{"formula": "ordered Mg0.5Zn0.5TiO3", "sg": "R3", "xc": "r²SCAN+rVV10", "cell volume per atom [Å³/atom]": 10.2}
{"formula": "CaTi(PO4)2", "sg": "P-3m1", "xc": "r²SCAN", "cell volume per atom [Å³/atom]": 12.2}
{"formula": "GeBi4Te7", "sg": "P-3m1", "case": "-0.8% uniaxial strain along [11-20]", "xc": "rVV10", "cell volume per atom [Å³/atom]": 34.7}
{"formula": "Rb2NaSrCl5 (rubidium sodium strontium chloride)", "sg": "Cmc21", "xc": "r²SCAN+rVV10", "cell volume per atom [Å³/atom]": 30.0}